{"compound": "LiNi2O4", "space_group": "P4332", "method": "r2SCAN+U", "volume of the conventional unit cell [Å³]": 518.6, "number of formula units Z": 8}
{"compound": "orthorhombic MoSi4Ti", "space_group": "F222, no. 22", "method": "MACE-MPA-0 (machine-learned potential)", "unit cell volume (24 atoms) [Å³]": 329.5}
{"compound": "tetragonal Ag5PZn", "space_group": "P4/mmm, no. 123", "method": "r²SCAN", "volume of the unit cell (Z = 1) [Å³]": 122.4, "volume per atom [Å³]": 17.48}
{"compound": "Sc2O3", "space_group": "R-3c", "method": "HSE06", "unit-cell volume (hexagonal axes, Z = 6) [Å³]": 348.9}